First-principles data

At the r2SCAN meta-GGA level, CaMgOS (space group Pca21) shows a nearest neighbours (Mg–O) of 1.94 Å, a nearest neighbours (Ca–O) of 2.31 Å and a nearest neighbours (Mg–S) of 2.51 Å. At the r2SCAN+U level, starovaite (KCu₅V₃O₁₃) shows a largest atomic moment of 0.72 μB, a magnetisation of 0.00 T and a lead of parallel spins over the best other order of -9 meV per magnetic atom. At the r2SCAN+rVV10 level, C₁₈H₁₂FeN₅O₃ (space group No. 4) shows a nearest neighbours (C–H) of 1.08 Å, a nearest neighbours (O–N) of 1.18 Å, a nearest neighbours (C–O) of 1.23 Å, a nearest neighbours (C–N) of 1.33 Å and a nearest neighbours (Fe–N) of 1.67 Å. According to r2SCAN meta-GGA, Ba₂Ni₃Ge₂ (space group No. 51) has a unscreened plasma energy of free electrons of 2.42 eV, a least unscreened plasma energy over polarisations of 1.29 eV, a lowest plasmon of 11.00 eV, a plasmonic quality −ε1/ε2 at 633 nm of 0.12, a sunlight absorbed by an opaque piece of 47 % and a daylight through a 10 nm film of 34 %. According to r2SCAN meta-GGA, a (011̄2) slab of SrAlSiH (space group No. 156) (remark: may be polar) has a surface energy of 0.97 J/m2. At the HSE06 hybrid DFT level, F on O's site next to a vacancy of Si in HfSiO4 (space group I41/amd) (remark: F_O–v_Si can rearrange into a lower defect; v_Si(-4) may not be converged; v_Si can rearrange into a lower defect) shows a binding energy (positive if they attract) (Fermi level at mid-gap) of 3.42 eV. At the r2SCAN+U level, MnSb2O6 (space group P-31m) (remark: without LO-TO splitting) shows a highest zone-center phonon frequency of 657 cm-1. At the r2SCAN+rVV10 level, Hg₂CdTeSe₂ (space group No. 36) shows an electrons per atom (filled shells, Te 5p) of 5.0, a band centre from the Fermi level (filled shells, Te 5p) of -2.09 eV, an electrons per atom (filled shells, Se 4p) of 5.0 and a band centre from the Fermi level (filled shells, Se 4p) of -2.51 eV.